First-principles data

| Compound | Space group | Case | Functional | Remark | Result | measured |
|---|---|---|---|---|---|---|
| AlNiTi2 | No. 139 | - | r2SCAN meta-GGA | - | 450 nm reflectance 53 %; 550 nm reflectance 49 %; 633 nm reflectance 49 %; 650 nm reflectance 50 % | - |
| AgGaSSe | No. 25 | periodic 1/1 multilayer | r2SCAN meta-GGA | doubtful | hole eff. mass (directional harmonic avg.) 0.264 m_0 | - |
| MgFe2Mo2O8Cl2 | C2/m | - | r2SCAN+U | - | Cl NQCC (absolute value) 17.0 MHz; max. NQR freq. (Cl) 9.08 MHz | - |
| (11-20)-oriented Cd2S3Se2Zn3 surface | No. 160 | 4.0 Å thick film | HSE06 hybrid DFT | - | calculated minimum direct band gap 3.300 eV | - |
| AmBaCu3O7Sr | No. 25 | - | r2SCAN meta-GGA | - | average volume per atom 13.1 A^3/atom | - |
| PdTe2 (0001)/ZrCl2 (0001) junction | - | - | r2SCAN+rVV10 | this method failed a lab check: work of separation | ideal work of separation (W_sep) 0.259 J m-2 | - |
| Mn3Cr4CmO12 | Im-3 | - | r2SCAN+U | - | √⟨u²⟩ per Cartesian component for Mn at 298 K 0.069 Å; √⟨u²⟩ per Cartesian component for Cr at 298 K 0.052 Å; root-mean-square displacement of Cm along one axis at 298 K 0.070 Å; √⟨u²⟩ per Cartesian component for O at 298 K 0.073 Å | - |
| amorphous InGaZnO4 | - | Sn on In's site, mean over sites | HSE06 hybrid DFT | this method failed its lab check; a learned potential made the glass; only 3 of 6 sites gave a value | (0/-1) acceptor level above the valence band 2.49 eV; (0/-1) acceptor level below the conduction band 0.26 eV | - |
| K4MgCl6 | R-3c | - | r2SCAN+rVV10 | - | density ρ 2.19 g/cm3; decomposition energy (negative if stable) -6 meV per atom; E_coh per atom 3.51 eV per atom | - |
| Sb2S5 | P21212 | - | r2SCAN+rVV10 | - | average volume per atom 28.1 A^3/atom | - |
| AgO2Y | No. 194 | 8 GPa | DFT (PBEsol) | - | low-frequency dielectric constant 10.0 | - |
| LaInS2 | P63/mmc | - | HSE06 hybrid DFT | - | calculated bandgap 1.99 eV | - |
| RhSn2 | No. 225 | - | PBEsol+DMFT | - | calculated bandgap 0.00 eV | RhSn2 (C16, I4/mcm): band gap = 0 eV (a metal, no gap) |
| S6Sc4Y | No. 63 | - | r2SCAN meta-GGA | metallic, and in good metals electrons carry most of the heat | bulk modulus divided by modulus of rigidity 1.75; longitudinal acoustic velocity 6.59 km s⁻¹; transverse acoustic velocity 3.75 km s⁻¹; Debye-averaged speed of sound 4.17 km s⁻¹; characteristic Debye temperature Θ 463 K; glass limit of κ_lat 1.1 W/mK | - |
| HgO6PtTe | No. 163 | - | r2SCAN meta-GGA | - | E_f -0.79 eV per atom | - |
| CY2 electride | No. 166 | biaxial ε∥ = -0.75%, (10-10) plane | WC | - | DOS near EF (about ±0.2 eV) 0.938 states/eV per atom; average band velocity magnitude at EF 2.152 10⁵ m/s | - |
| C2H4LiO5P | No. 14 | - | r2SCAN+rVV10 shifted to the HSE06 gap | - | n(589 nm) at 37° from the a axis 1.52; refractive index along the b axis at 589 nm 1.60; n(589 nm) at 41° from c 1.65 | - |
| Ag2Ga2SeTe3 | C2 | - | DFT (PBEsol) | - | lowest optical-branch frequency at the BZ center (negative for an imaginary mode) 29.05 1/cm | - |
| BiF4Li | No. 88 | - | r2SCAN meta-GGA | - | hole Fröhlich coupling constant 10; dimensionless Fröhlich coupling strength for conduction electrons 6.5 | - |
| arsenopyrite-type RuSbTe | - | - | r2SCAN meta-GGA | - | bulk modulus divided by modulus of rigidity 1.46; longitudinal acoustic velocity 5.10 km s⁻¹; transverse acoustic velocity 3.05 km s⁻¹; Debye-averaged speed of sound 3.37 km s⁻¹; characteristic Debye temperature Θ 357 K; glass limit of κ_lat 0.79 W/mK | - |
| AsPSiZn | No. 9 | - | r2SCAN meta-GGA | - | E_f -0.34 eV per atom | - |
| non-crystalline SnO2 | - | V_Sn center | HSE06 hybrid DFT | this method missed its lab check; a learned potential made the glass; often inside a band | standard deviation of the site distribution of vertical levels for the -3 to -4 transition, referenced to the valence band top 0.43 eV | - |
| H2ILa | No. 164 | - | r2SCAN+rVV10+SOC | - | E_f -1.22 eV per atom | - |
| Cu4P8Si | No. 88 | V_P center, Wyckoff site 16f, x = 0.15, y = 0.48, z = 0.1, optimal growth conditions for forming this defect | r2SCAN with HSE06 band edges | further charges may be stable | defect formation energy ΔHD,q (q = 0, EF = EV) 2.54 eV; defect formation energy ΔHD,q (q = -1, EF = EV) 2.85 eV; defect formation energy ΔHD,q (q = -2, EF = EV) 4.20 eV; defect formation energy ΔHD,q (q = -3, EF = EV) 5.90 eV | - |